{"formula": "Hf2 N1 Ti1", "sg": "No. 71", "xc": "DFT-r2SCAN", "CV at 50 K [J/(mol K)]": 23.6, "CV at 100 K [J/(mol K)]": 50.8, "CV at 200 K [J/(mol K)]": 74.4, "CV at 298 K [J/(mol K)]": 85.2, "CV at 600 K [J/(mol K)]": 95.2, "CV at 1000 K [J/(mol K)]": 98.0}
{"formula": "IrPS", "sg": "P213", "xc": "DFT-r2SCAN", "CV at 50 K [J/(mol K)]": 7.2, "CV at 100 K [J/(mol K)]": 24.0, "CV at 200 K [J/(mol K)]": 49.8, "CV at 298 K [J/(mol K)]": 61.2, "CV at 600 K [J/(mol K)]": 71.1, "CV at 1000 K [J/(mol K)]": 73.5}
{"formula": "Al2 In1 P3", "sg": "No. 9", "xc": "DFT-r2SCAN", "CV at 50 K [J/(mol K)]": 24.6, "CV at 100 K [J/(mol K)]": 58.8, "CV at 200 K [J/(mol K)]": 106.8, "CV at 298 K [J/(mol K)]": 126.6, "CV at 600 K [J/(mol K)]": 143.4, "CV at 1000 K [J/(mol K)]": 147.6}
{"formula": "O1 Rb6 Te2", "sg": "No. 164", "xc": "r2SCAN+rVV10", "CV at 50 K [J/(mol K)]": 144.0, "CV at 100 K [J/(mol K)]": 190.8, "CV at 200 K [J/(mol K)]": 214.2, "CV at 298 K [J/(mol K)]": 219.6, "CV at 600 K [J/(mol K)]": 223.2, "CV at 1000 K [J/(mol K)]": 224.1}
{"formula": "Sm2O2(CN2)", "sg": "P-3m1", "xc": "DFT-r2SCAN", "CV at 50 K [J/(mol K)]": 21.7, "CV at 100 K [J/(mol K)]": 60.2, "CV at 200 K [J/(mol K)]": 105.7, "CV at 298 K [J/(mol K)]": 128.1, "CV at 600 K [J/(mol K)]": 154.0, "CV at 1000 K [J/(mol K)]": 165.2}
{"formula": "C14 MoBe2", "sg": "P63/mmc", "xc": "DFT-r2SCAN", "CV at 50 K [J/(mol K)]": 3.0, "CV at 100 K [J/(mol K)]": 14.7, "CV at 200 K [J/(mol K)]": 38.4, "CV at 298 K [J/(mol K)]": 53.1, "CV at 600 K [J/(mol K)]": 68.1, "CV at 1000 K [J/(mol K)]": 72.3}
{"formula": "Cu2MnHfS4", "sg": "I-42m", "xc": "DFT-r2SCAN", "CV at 50 K [J/(mol K)]": 64.0, "CV at 100 K [J/(mol K)]": 113.6, "CV at 200 K [J/(mol K)]": 164.8, "CV at 298 K [J/(mol K)]": 181.6, "CV at 600 K [J/(mol K)]": 195.2, "CV at 1000 K [J/(mol K)]": 197.6}
{"formula": "YAgW2O8", "sg": "C2/m", "xc": "DFT-r2SCAN", "CV at 50 K [J/(mol K)]": 50, "CV at 100 K [J/(mol K)]": 109, "CV at 200 K [J/(mol K)]": 186, "CV at 298 K [J/(mol K)]": 227, "CV at 600 K [J/(mol K)]": 275, "CV at 1000 K [J/(mol K)]": 289}
{"formula": "P2 S6 Sr1", "sg": "No. 15", "xc": "r2SCAN+rVV10", "CV at 50 K [J/(mol K)]": 56.7, "CV at 100 K [J/(mol K)]": 109.8, "CV at 200 K [J/(mol K)]": 165.6, "CV at 298 K [J/(mol K)]": 190.8, "CV at 600 K [J/(mol K)]": 214.2, "CV at 1000 K [J/(mol K)]": 220.5}
{"formula": "Ba1 O4 W1", "sg": "No. 14", "xc": "DFT-r2SCAN", "CV at 50 K [J/(mol K)]": 29.4, "CV at 100 K [J/(mol K)]": 58.8, "CV at 200 K [J/(mol K)]": 94.8, "CV at 298 K [J/(mol K)]": 114.6, "CV at 600 K [J/(mol K)]": 138.0, "CV at 1000 K [J/(mol K)]": 145.2, "experiment": "Ba1 O4 W1 (I41/a): heat capacity 133.8 J/(mol K) (298 K)"}
{"formula": "N4 Ti3 V1", "sg": "No. 221", "xc": "DFT-r2SCAN", "CV at 50 K [J/(mol K)]": 8.0, "CV at 100 K [J/(mol K)]": 45.6, "CV at 200 K [J/(mol K)]": 109.6, "CV at 298 K [J/(mol K)]": 146.4, "CV at 600 K [J/(mol K)]": 183.2, "CV at 1000 K [J/(mol K)]": 193.6}
{"formula": "Cl2 Ni1 O8", "sg": "No. 148", "xc": "r2SCAN+rVV10", "CV at 50 K [J/(mol K)]": 33, "CV at 100 K [J/(mol K)]": 80, "CV at 200 K [J/(mol K)]": 136, "CV at 298 K [J/(mol K)]": 175, "CV at 600 K [J/(mol K)]": 234, "CV at 1000 K [J/(mol K)]": 257}
{"formula": "chalcopyrite AgAlSe2", "xc": "DFT-r2SCAN", "CV at 50 K [J/(mol K)]": 38.0, "CV at 100 K [J/(mol K)]": 63.6, "CV at 200 K [J/(mol K)]": 85.2, "CV at 298 K [J/(mol K)]": 92.4, "CV at 600 K [J/(mol K)]": 97.6, "CV at 1000 K [J/(mol K)]": 99.2}
{"formula": "KZn4Sb3O12", "sg": "R3", "xc": "DFT-r2SCAN", "CV at 50 K [J/(mol K)]": 62, "CV at 100 K [J/(mol K)]": 162, "CV at 200 K [J/(mol K)]": 302, "CV at 298 K [J/(mol K)]": 380, "CV at 600 K [J/(mol K)]": 462, "CV at 1000 K [J/(mol K)]": 484}
{"formula": "H6 Na2 Pt1", "sg": "No. 225", "xc": "DFT-r2SCAN", "CV at 50 K [J/(mol K)]": 32.4, "CV at 100 K [J/(mol K)]": 62.1, "CV at 200 K [J/(mol K)]": 90.9, "CV at 298 K [J/(mol K)]": 113.4, "CV at 600 K [J/(mol K)]": 160.2, "CV at 1000 K [J/(mol K)]": 190.8}
{"formula": "K4P2S6·4H2O", "sg": "No. 14", "xc": "DFT-r2SCAN", "CV at 50 K [J/(mol K)]": 122, "CV at 100 K [J/(mol K)]": 240, "CV at 200 K [J/(mol K)]": 353, "CV at 298 K [J/(mol K)]": 413, "CV at 600 K [J/(mol K)]": 482, "CV at 1000 K [J/(mol K)]": 521}